Co2IrPt in R-3m by r²SCAN → D(EF) with spin-orbit interaction 1.02 per eV per atom, E_coh with spin-orbit coupling 5.20 eV atom⁻¹
orthorhombic Cr3Rh13 in Amm2 by r²SCAN → Cr 3d contribution to N(EF) in states per eV per Cr atom 0.67, Rh 4d contribution to N(EF) in states per eV per Rh atom 0.93
Cs3KRb2Au3F3 in Cm by PET-MAD-S 1.6 (machine-learned potential) (remark: without LO-TO splitting) → highest Γ-point phonon frequency 201 1/cm
NiIrGe in Pnma by r²SCAN → DOS(EF) 0.61 per eV per atom